Simulation summary

According to r2SCAN, a missing S atom neighboring H in an interstitial position in zinc-blende ZnS [F-43m] has an Eb for (V(S)–H(i))^{3+} from V(S)^{2+} + H(i)^{+} (positive = bound) of -0.70 eV, an Eb for (V(S)–H(i))^{+} from V(S)^{0} + H(i)^{+} (positive = bound) of 2.11 eV and an Eb for (V(S)–H(i))^{-} from V(S)^{0} + H(i)^{-} (positive = bound) of 1.51 eV.
At the r2SCAN level, C incorporated on the N sublattice neighboring a missing Al atom in Al1 N1 (remark: C_N–v_Al(-4) may not be converged; C_N–v_Al can rearrange into a lower defect; v_Al can rearrange into a lower defect) shows an Eb for (C(N)–V(Al))^{4-} from C(N)^{-} + V(Al)^{3-} (positive = bound) of -1.98 eV.
According to HSE06, Ga incorporated on the Hf sublattice neighboring H in an interstitial position in Hf1 O4 Zr1 [Pc] (ordered arrangement of the alloy atoms) (remark: the host may rearrange around Ga_Hf(+1)) has an Eb for Fermi level at the host's own trapped hole's level (positive = bound) of 0.08 eV.
According to HSE06, C incorporated on the O sublattice neighboring a missing O atom in alpha-quartz SiO2 (remark: C_O–v_O(+2) has rearranged away from the named sites; the host may rearrange around C_O–v_O(+2); a lower state of C_O–v_O(+2) may be missing; C_O–v_O(+2) may not be converged) has an Eb for (C(O)–V(O))^{2+} from C(O)^{0} + V(O)^{2+} (positive = bound) of 0.89 eV.
According to HSE06, W incorporated on the In sublattice neighboring a missing Ga atom in monoclinic Ga1 In1 O4 Zn1 [P2/m] (ordered arrangement of the alloy atoms) (remark: W_In–v_Ga can rearrange into a lower defect; v_Ga can rearrange into a lower defect) has an Eb for (W(In)–V(Ga))^{-} from W(In)^{2+} + V(Ga)^{3-} (positive = bound) of 2.24 eV.
According to HSE06, Cd on In's site next to Zn on In's site in zinc-blende InP [F-43m] has an Eb for (Cd(In)–Zn(In))^{2-} from Cd(In)^{-} + Zn(In)^{-} (positive = bound) of -0.29 eV.
At the PBE0 level, H in an interstitial position neighboring H in an interstitial position in monoclinic HfO2 [P2_1/c] shows an Eb for (H(i)–H(i))^{2+} from H(i)^{+} + H(i)^{+} (positive = bound) of -0.15 eV, an Eb for (H(i)–H(i))^{0} from H(i)^{-} + H(i)^{+} (positive = bound) of 1.05 eV and an Eb for (H(i)–H(i))^{2-} from H(i)^{-} + H(i)^{-} (positive = bound) of -0.09 eV.
At the HSE06 level, Ca incorporated on the Zr sublattice neighboring F incorporated on the O sublattice in m-ZrO2 shows an Eb for (Ca(Zr)–F(O))^{-} from Ca(Zr)^{2-} + F(O)^{+} (positive = bound) of 0.87 eV.
At the HSE06 level, O incorporated on the N sublattice neighboring a missing N atom in beta-Si3N4 (remark: the host may rearrange around O_N–v_N(-4); O_N–v_N(-4) may not be converged; the host may rearrange around O_N(-3); some electrons of O_N(-3) may be the host's own) shows an Eb for n-type limit, EF = Ec (positive = bound) of -0.08 eV.
At the HSE06 level, In incorporated on the Cd sublattice neighboring In incorporated on the Cd sublattice in Cd1 Te1 shows an Eb for p-type limit, EF = Ev (positive = bound) of -0.30 eV, an Eb for EF = Ev + Eg/2 (positive = bound) of -0.30 eV, an Eb for n-type limit, EF = Ec (positive = bound) of -0.23 eV and an Eb for neutral defects (positive = bound) of -0.23 eV.
According to HSE06, Ge incorporated on the Ga sublattice neighboring Ge incorporated on the Ga sublattice in Ga1 N1 has an Eb for (Ge(Ga)–Ge(Ga))^{2+} from Ge(Ga)^{+} + Ge(Ga)^{+} (positive = bound) of -0.51 eV.
According to HSE06, Al incorporated on the In sublattice neighboring C incorporated on the O sublattice in cubic In2O3 (remark: Al_In–C_O(+6) may not be converged; C_O(+6) may not be converged) has an Eb for Fermi level at the host's own trapped hole's level (positive = bound) of 0.97 eV and an Eb for EF = Ev + Eg/2 (positive = bound) of 1.26 eV.